Calculated properties

DFT (PBEsol) predicts that Cs2KRbAu2P2 [No. 6] (remark: doubtful) has an electron band mass of 0.36 m₀. SCAN+rVV10 gives KNaCdS2 [No. 119] an electron band mass of 0.26 m₀. DFT (r2SCAN) predicts that Na2Mg5(PO4)4 [No. 2] has an electron band mass of 0.48 m₀. r²SCAN+rVV10 gives Ca3SbP [No. 63] an electron band mass of 0.57 m₀.